Simulation summary

Calculations on AgVO(AsO4) (P2_1/c) with r2SCAN+U yield a maximum spin moment within an atomic sphere of 0.76 μ_B and a min E(other magnetic orders) − min E(altermagnetic orders) of -3.3 meV per magnetic atom.

With HSE06 hybrid DFT, we obtain for the complex formed by substitutional sulfur on the phosphorus site and substitutional sulfur on the phosphorus site in indium phosphide (InP) a binding energy of the complex ((S_P-S_P)²⁺ formed from S_P⁺ + S_P⁺, energy cost of separating the pair) of -0.28 eV.

Calculations on substitutional aluminum on the zinc site in HgZn3Se4 (Pmn2_1) (2a position (0, 0.83, 0.49), optimal growth conditions for forming this defect) with r2SCAN+rVV10 with HSE06 band edges yield a defect formation energy with EF halfway between the VBM and CBM of -0.02 eV.

With HSE06 hybrid DFT, we obtain for elpasolite Rb2KFeF6 a maximum absolute site-projected moment within Fe spheres of 4.12 μ_B.

With r2SCAN + spin-orbit coupling, we obtain for SbAsTeSe2 (R3m) (remark: The undoped crystal's own electrons and holes change the coefficient by 10 μV/K or more up to 10¹⁹ per cm³ at 600 K and up to 10²⁰ at 900 K, and the second set's often at heavier doping and lower temperature too. Those values hang on the gap, and on giving electrons and holes the same relaxation time. r2SCAN usually makes a gap too narrow. HSE06 gives these bands a gap of 0.32 eV) an undoped conductivity σ divided by scattering time τ at 300 K of 0.024 ×10¹⁸ per Ω m s, an undoped conductivity σ divided by scattering time τ at 600 K of 0.43 ×10¹⁸ per Ω m s and an undoped conductivity σ divided by scattering time τ at 900 K of 1.8 ×10¹⁸ per Ω m s.

With r2SCAN+rVV10, we obtain for CsIn2Cl3 (Pmc2_1) a hole effective mass along the c axis of 1.4 m₀, a hole effective mass along the a axis of 2.8 m₀ and a hole effective mass along b of 4.5 m₀.

Calculations on Mg2GeS4 (I-42m) with r2SCAN shifted to the HSE06 gap yield a real part of the refractive index at 589 nm with the electric field perpendicular to c of 2.15 and a nc(589 nm) of 2.10.

Calculations on Cd2Sn2AsP3 (C2) with evGW@r2SCAN yield a computed VBM–CBM gap of 0.8 eV.

Calculations on Fd-3m C(100) on P-421m AgYTe2(001) with r2SCAN+rVV10 with HSE06 band edges yield a valence band offset of C with respect to AgYTe2 of -0.56 eV and a conduction band offset of C with respect to AgYTe2 of 3.30 eV.

Calculations on Ru2Si(100) surface (C2/m) (outermost layer Ru, subsurface Si) with r2SCAN meta-GGA yield a Δz of surface Ru (positive away from the slab center) of -0.20 Å.

With r2SCAN+rVV10 with HSE06 band edges, we obtain for Pnma SnSe(100) on P3221 SiO2(10-10) a valence band offset of SnSe with respect to SiO2 of 4.12 eV and a conduction band offset of SnSe with respect to SiO2 of -2.77 eV.

With r2SCAN+rVV10, we obtain for amorphous Hf-Zr-Al-O (cation ratio Hf:Zr:Al = 60:28:12) (remark: a learned potential made the glass) a 300 K min. thermal conductivity (Cahill-Pohl) of 0.98 W/(m K), a Cahill minimum lattice thermal conductivity κ_min at high temperature of 1.1 W/(m K), a longitudinal sound velocity of 5.07 km/s and a S-wave velocity of 2.68 km/s.

Calculations on Sb6O7(SO4)2(100) surface (Ccc2) (outermost layer O, subsurface O, S, SbO, O, O, O, Sb, Sb and O, from the bulk band edges) with r2SCAN meta-GGA yield an E_vac − E_CBM of 4.5 eV.

Calculations on a self-trapped hole polaron in Zn4Se3S (P-43m) with r2SCAN meta-GGA (remark: no self-trapped carrier was found) yield a self-trapping energy EST of 0.00 eV.

With PBEsol+DMFT, we obtain for Z phase (TaCrN) ((001) biaxial strain, ε∥ = +1.5%, ε⊥ = 0) a largest long-lived d-shell local moment in the paramagnetic state of 0.121 μ_B, a largest instantaneous d-electron local moment of 1.896 μ_B and an effective mass enhancement of 1.207.

With r2SCAN+rVV10, we obtain for Ba2AuP (Fm-3m) a B/G of 1.74, a longitudinal elastic wave velocity (vl) of 3.33 km/s, a transverse sound velocity of 1.90 km/s, an average acoustic velocity of 2.12 km/s, a TD of 203 K and a κph,min of 0.41 W/(m K).

With r2SCAN+rVV10, we obtain for BiSn4Se7 (Cm) an electron occupation of the 6s subshell per bismuth atom of 1.9, an occupied Bi 6s band center relative to the Fermi level of -10.95 eV, an electron occupation of the 6p subshell per bismuth atom of 2.3, an electron occupation of the 5s subshell per tin atom of 1.7, an occupied Sn 5s band center relative to the Fermi level of -6.55 eV and an electron occupation of the 5p subshell per tin atom of 1.9.

With HSE06 hybrid DFT, we obtain for BeCu2SnSeS3 (P1) a cell length a of 5.396 Å, a lattice constant b of 5.424 Å, a lattice parameter c of 6.500 Å, a crystal density of 4.619 g/cm3, a mean distance to the closest neighbouring atom of 2.224 Å and a min. S–1NN distance of 2.115 Å.

Calculations on InGaTe (P3m1) with HSE06 hybrid DFT (remark: without LO-TO splitting) yield an ω_max(Γ) of 126 cm^-1.

With HSE06 hybrid DFT, we obtain for Rb2PdO2(010) surface (Cmc2_1) (d_slab = 16.8 Å) a surface ionization potential (IP) of 2.4 eV.

Calculations on Tb2RuGe2 (C2/m) with r2SCAN meta-GGA yield an electron occupation of the 5d subshell per terbium atom of 2.1, an occupied Tb 5d band center relative to the Fermi level of -2.33 eV, an electron occupation of the 4d subshell per ruthenium atom of 7.4, an occupied Ru 4d band center relative to the Fermi level of -2.27 eV, an electron occupation of the 4s subshell per germanium atom of 1.3 and an occupied Ge 4s band center relative to the Fermi level of -8.95 eV.

With r2SCAN+U shifted to the HSE06 gap, we obtain for ZnMnF6 (P-31c) a photon energy at which the direct absorption coefficient reaches 1 μm⁻¹ of 4.90 eV, a computed onset–gap separation (E_onset − E_gap) of 0.10 eV, a photon energy at which the direct absorption coefficient reaches 10 μm⁻¹ of 5.05 eV, a direct absorption coefficient at 589 nm of 0.00 per μm and an ideal solar cell efficiency η (thickness L = 0.5 μm, direct absorption) of 0.0 %.

With MS0, we obtain for a neutral silicon interstitial in Sr2MgPd4Si3 (P-4m2) (40-atom host supercell, chemical potentials taken from the elemental phases) (remark: doubtful: it includes the strain energy of another functional's geometry) an E_f of 1.6 eV.

Calculations on Zr4Co3 (C2/m) with r2SCAN meta-GGA yield a volume of 18 Å3/atom.